First-principles data

We ran r2SCAN with spin–orbit coupling on vacancy-ordered double perovskite Br₆PdRb₂ (remark: The undoped crystal's own electrons and holes change the coefficient by 10 μV/K or more up to 10¹⁹ per cm³ at 600 K and up to 10²⁰ at 900 K, and the second set's often at heavier doping and lower temperature too. Those values, of which some even have their sign reversed, hang on the gap, and on giving electrons and holes the same relaxation time. r2SCAN usually makes a gap too narrow. HSE06 gives these bands a gap of 1.22 eV) and found that its undoped conductivity over relaxation time (300 K) is 0.00015 ×10¹⁸ per Ω m s, its undoped conductivity over relaxation time (600 K) is 0.071 ×10¹⁸ per Ω m s and its undoped conductivity over relaxation time (900 K) is 0.69 ×10¹⁸ per Ω m s. When Pb2Cu(BO3)2 (space group P21/c) is calculated with r2SCAN+U, the mean spins with what they induce (Cu) is 1 μB. When monoclinic CaGa₄O₇ (space group C2/c) (+0.8% uniaxial strain along [100]) is calculated with SCAN+rVV10, the calculated band gap is 3.11 eV. When hexagonal As₂Cs₂CuK₃ (space group P6₃/mmc) is calculated with r2SCAN+rVV10 (remark: elastically unstable), the density is 3.44 g/cm³. We ran r2SCAN meta-GGA on rhombohedral N₄NbSc₂Zr (space group R-3m) and found that its shear modulus is 171 GPa and its Young's modulus is 419 GPa. When CaLaIrCu (space group P3m1) is calculated with GGA-PBEsol, the bulk modulus is 72 GPa. When monoclinic CaLa₂O₆Rh (space group P2₁/c) is calculated with r2SCAN meta-GGA, the Curie temperature is 24 K, the mean field temperature is 30 K, the Curie Weiss temperature is 30 K, the magnon bandwidth is 28 meV, the spin wave stiffness is 87 meV Å² and the exchange stiffness is 0.26 pJ/m. When Pb in place of Si at the interface of GaP on Si(001) (1.69×10¹⁴ per cm²) is calculated with HSE06 hybrid DFT, the segregation energy (from the interior of Si) is -0.04 eV and the shift of the band offsets (GaP less Si) is 0.12 eV. We ran HSE06 hybrid DFT on rhombohedral CaH₆Ti (space group R-3m) and found that its calculated smallest direct gap is 1.089 eV. When monoclinic Ba₄F₂NO (space group P2/m) is calculated with r2SCAN meta-GGA, the permittivity at 633 nm (ε1) is 1.7 and the permittivity at 633 nm (ε2) is 0.64. We ran rVV10 on a two-dimensional crystal of orthorhombic Ga₂Te₅ (space group Cmc2₁) (2 layers) (remark: doubtful) and found that its surface electron affinity is 4.29 eV. We ran AM05 on trigonal C₄Mo₂TaW (space group P3m1) (remark: doubtful: it includes the strain energy of another functional's geometry) and found that its formation energy is -0.21 eV per atom. We ran r2SCAN+U on orthorhombic BMnO₄Pb (space group Pnma) (at 300 K) and found that its frequency below which heat is carried (50%) is 41 cm-1 and its frequency below which heat is carried (90%) is 231 cm-1. When orthorhombic HfO₃Sr (space group Cmcm) (-1% biaxial strain in the (001) plane) is calculated with r2SCAN meta-GGA, the lowest optical phonon at the zone centre (negative if imaginary) is -76.55 cm⁻¹, the mean electronic relative permittivity is 4.087 and the long-wavelength refractive index (mean over directions) is 2.022. We ran r2SCAN+rVV10 on monoclinic AgCuGa₂Se₂Te₂ (space group C2) and found that its nearest neighbours (Ga–Se) is 2.44 Å, its nearest neighbours (Cu–Se) is 2.45 Å, its nearest neighbours (Cu–Te) is 2.56 Å and its nearest neighbours (Ag–Se) is 2.62 Å. We ran r2SCAN meta-GGA on CuAg2Zn5 (space group I4/mmm) and found that its interband ε2 (3 eV) is 13 and its interband ε2 (5 eV) is 3.5.